compound  symmetry  theory  magnetization M [Bohr magnetons per atom]
H1 La6 O1 Pb2  Fm3̄m, cubic  DFT (PBEsol)  0.00